Computed values

Formula; Space group; System; Functional; Result; experiment
OsO2; P42/mnm; -; PBEsol; "lowest Γ-point phonon frequency excluding acoustic modes (imaginary reported as negative) 153.3 cm⁻¹; isotropically averaged linear thermal expansion coefficient (TEC) at 300 K 2.355 ppm/K; average Grüneisen parameter at 300 K 0.759; C_p at 300 K 54.63 J/(mol K); entropy S at T = 298.15 K 52.17 J/(mol K)"; linear thermal expansion coefficient 0 10⁻⁶/K (rutile, along c, 298 K), heat capacity 57.09 J/(mol K) (tetragonal, 298 K), standard entropy 51.882 J/(mol K) (298 K)
Cs2GeI3Cl; Cmc21; -; a learned potential, harmonic, on a structure that the potential relaxed and DFT didn't; "upper-to-lower edge frequency ratio of the lowest phonon band gap (machine-learning potential, 1 if no gap) 1.08; E_ZP (ML potential) 14.0 meV/atom; vibrational entropy at 298 K by a learned potential 387.8 J/(mol K)"; -
A15 niobium-tin; -; -; r²SCAN with the coupling to phonons; electronic specific heat coefficient γ calculated with r2SCAN 36.81 mJ/(mol K²); Sommerfeld coefficient 54 mJ/(mol K²) (sintered powder, in 52 kG field, extrapolated to 0 K)
Ti2Ag; I4/mmm; -; PET-OMAD-S (machine-learned potential); "lowest Γ-point phonon frequency excluding acoustic modes (imaginary reported as negative) 117.3 cm⁻¹; isotropically averaged linear thermal expansion coefficient (TEC) at 300 K 11.38 ppm/K; average Grüneisen parameter at 300 K 1.491; C_p at 300 K 71.25 J/(mol K); entropy S at T = 298.15 K 97.98 J/(mol K)"; -
LaGa2; P6/mmm; -; r²SCAN with the coupling to phonons; electronic specific heat coefficient γ calculated with r2SCAN 5.43 mJ/(mol K²); Sommerfeld coefficient 5.1 mJ/(mol K²) (specific heat)
BaMg2BiAs; C2/m; -; PBEsol; "isotropically averaged linear thermal expansion coefficient (TEC) at 300 K 13.82 ppm/K; average Grüneisen parameter at 300 K 1.279; C_p at 300 K 120.95 J/(mol K); entropy S at T = 298.15 K 195.10 J/(mol K)"; -
SrBiO2I; Cmcm; temperature: 300; self-consistent phonons (a learned potential corrected by r²SCAN, on DFT's structure as the potential relaxed it when warm); "S_vib (300 K, SCPH, r2SCAN-corrected MLIP) 169.0 J/(mol K); minimum T with no imaginary phonon modes (SCPH + r²SCAN-corrected MLIP) 0.0 K"; -
AgPd3O3; Pmm2; -; a learned potential, harmonic, at constant volume, on a structure that the potential relaxed and DFT didn't; harmonic heat capacity at 298 K by a learned potential 140.0 J/(mol K); -
half-Heusler TaFeSb; F-43m; element: Sb; r²SCAN, harmonic, at constant volume; r²SCAN-calculated harmonic lattice heat capacity C_v at 298 K 69.0 J/(mol K); -
GeC7; P-43m; -; PBEsol; "isotropically averaged linear thermal expansion coefficient (TEC) at 300 K 2.152 ppm/K; average Grüneisen parameter at 300 K 0.903; C_p at 300 K 82.08 J/(mol K); entropy S at T = 298.15 K 44.976 J/(mol K)"; -
KLaCo4P4; P4/mmm; -; PET-OMat, quasi-harmonic to first order, at constant pressure (on a structure that the potential relaxed and DFT didn't); constant-pressure heat capacity at 300 K from a machine-learning potential 224 J/(mol K); -
RbNaSiO3; Pc; -; a learned potential, harmonic, at constant volume, on a structure that the potential relaxed and DFT didn't; harmonic heat capacity at 298 K by a learned potential 111.0 J/(mol K); -
DyTaN2; P63/mmc; -; PET-OMat, harmonic, at constant volume, on a structure that the potential relaxed and DFT didn't; harmonic heat capacity at 298 K by a learned potential 77.6 J/(mol K); -
NaBiTe2; R-3m; element: Na; r²SCAN, harmonic, at constant volume; r²SCAN-calculated harmonic lattice heat capacity C_v at 298 K 98.0 J/(mol K); -
MnU2O6; P42/mnm; -; r²SCAN+U, quasi-harmonic to first order, at constant pressure; heat capacity at constant pressure at 300 K (r2SCAN+U) 187.2 J/(mol K); -
BeFeF4; I41/amd; -; a learned potential, harmonic, at constant volume, on a structure that the potential relaxed and DFT didn't; harmonic heat capacity at 298 K by a learned potential 114.0 J/(mol K); -